Calculated properties

We ran r2SCAN meta-GGA on TlCuAuO4 in C2/c and found that its unit cell volume is 335.7 Å³ and its number of atoms in the cell is 28.

When HfV2N2 in Immm is calculated with DFT (PBEsol), the unit cell volume (10 atoms) is 113.2 Å³ and the volume per atom is 11.32 Å³.

We ran DFT (PBEsol) on disodium trititanate in P21/m and found that its unit cell volume (24 atoms) is 288.2 Å³.

We ran r2SCAN meta-GGA on Cu9Ge in P21/m and found that its unit cell volume is 235.4 Å³ and its number of formula units Z is 2.

We ran DFT (PBEsol) on B2AsSb in R3m and found that its unit cell volume (hexagonal axes) is 189.5 Å³ and its number of atoms in the cell is 12.

When NaLa2TaS2O4 in P1 is calculated with DFT (PBEsol), the unit cell volume (10 atoms) is 177.4 Å³.

When In5AlN6 in P31m is calculated with DFT (PBEsol), the unit cell volume (Z = 1) is 174.0 Å³.

When ordered MgSe0.5Te0.5 in P4/mmm is calculated with DFT-LDA, the unit cell volume is 91.60 Å³ and the number of atoms in the cell is 4.

When Sn2SiC in R3m is calculated with DFT-LDA, the unit cell volume (hexagonal axes, Z = 3) is 246.6 Å³.

When Mo2Rh in Cmme is calculated with HSE06 hybrid DFT, the unit cell volume is 178.3 Å³ and the number of formula units Z is 4.

We ran optB86b-vdW on tantalum disulphide in C2/m and found that its unit cell volume is 461.0 Å³ and its number of formula units Z is 8.

We ran SevenNet-0 (machine-learned potential) on CuInGe2O6 in R3 and found that its unit cell volume (hexagonal axes) is 321.9 Å³, its number of formula units Z is 3 and its volume per atom is 10.73 Å³.